Calculations on intermetallic CaAgBi [P-62m] with r2SCAN yield a net magnetic moment μ of 0.00 μ_B/atom.
Calculations on BaCaSe2 [R-3m] with r²SCAN+rVV10 yield a net magnetic moment μ of 0.00 μ_B/atom.
With r2SCAN, we obtain for CuBe$_{2}$InTe$_{4}$ (copper beryllium indium telluride) [I-4] a net magnetic moment μ of 0.00 μ_B/atom.
With r²SCAN+rVV10, we obtain for Fr$_{3}$BiBr$_{6}$ (francium bismuth bromide) [P4$_{2}$/m] a net magnetic moment μ of 0.00 μ_B/atom.